formula & space group & system & method & remark & result \\
\hline
1L-WTe2/1L-Mo0.5W0.5Se2 & - & - & r2SCAN+rVV10 with HSE06 band edges & - & electron barrier from the lower sheet into the upper 0.0794 eV \\
LaPd6As & P4/mmm & - & DFT-HSE06 & doubtful: it includes the strain energy of another functional's geometry & formation energy -0.63 eV/atom \\
P-3m1 SnSe2(0001) on F-43m AlAs(111)A & - & - & r2SCAN+rVV10 with HSE06 band edges & - & valence offset (film less substrate) -0.10 eV; conduction offset (film less substrate) -0.81 eV \\
SrRuOsO6 & P312 & 600 K & DFT-r2SCAN & - & cubic forces at classical thermal displacements percent of harmonic 24; four phonon percent of heat carrying phonons scattering 9; tunnelling percent of conductivity 12 \\
Sc2Rh2Zn & C2/c & - & DFT-r2SCAN & - & states at the Fermi level per eV per atom of its element (Sc 3d) 0.58; states at the Fermi level per eV per atom of its element (Rh 4d) 0.34; states at the Fermi level per eV per atom of its element (Zn 3d) 0.016 \\
Ca5Ga6O14 & Cmc21 & interstitial gallium (Ga_{i}) & DFT-HSE06 & - & transition level above valence band (+3/+1) 3.04 eV; transition level below conduction band (+3/+1) 1.87 eV \\
CsAgTeS3 & P21/c & - & r2SCAN+rVV10 & - & electron effective mass 1.40 m_e \\
eta-TiNi3 & P63/mmc & - & optB86b-vdW & - & elastic constant C33 382 GPa; elastic constant C44 88.7 GPa; elastic constant C66 107 GPa \\
Sr2ZnO3 & Pnma & hydrogen at an interstitial site (H_{i}) & r2SCAN with HSE06 band edges & - & transition level above valence band (+1/-1) 3.37 eV; transition level below conduction band (+1/-1) 0.93 eV \\
Sc_Ti substitutional defect at the C54 TiSi2(311)/Si(111) interface & - & 1.3 x 10^14 cm^-2 & DFT-HSE06 & the contact is strongly strained; an idealized interface; the same calculation in r2SCAN failed its lab check & energy relative to the main interface site (in place of Ti, in the first atomic layer of C54-TiSi2) 0.00 eV; energy relative to the main interface site (in place of Ti, in the interior of C54-TiSi2) 0.63 eV \\
Cd4Zn3S5Te2 & R3m & (0001) biaxial strain, ε = +0.5% & Stillinger-Weber (force field) & without LO-TO splitting & highest zone-center phonon 428 cm-1 \\
NiNb4S8 & P63/mmc & (10-11) face, a half-occupied layer of S termination above 2 S and 4 Nb & DFT-r2SCAN & - & work function 5.30 eV \\
CaSn2Te3 & P-3m1 & (10-10) face, 7.7 Å thin film & r2SCAN+rVV10 & - & surface ionization energy 4.92 eV \\
GeSe2 & P41212 & - & SCAN & - & median energy of the optical transitions 4.684 eV \\
YScO3 & R-3 & hole transport & r2SCAN + SOC & - & highest power factor over relaxation time (300 K) 41 ×10¹⁰ W/(m K² s); highest power factor over relaxation time (600 K) 44 ×10¹⁰ W/(m K² s); highest power factor over relaxation time (900 K) 43 ×10¹⁰ W/(m K² s) \\
La2PdGa3 & Fmmm & - & DFT-r2SCAN & - & electrons per atom (filled shells, La 5d) 2.0; band centre from the Fermi level (filled shells, La 5d) -2.06 eV; electrons per atom (filled shells, La 4f) 0.1; band centre from the Fermi level (filled shells, La 4f) -1.40 eV; electrons per atom (filled shells, Pd 4d) 9.2; band centre from the Fermi level (filled shells, Pd 4d) -3.05 eV \\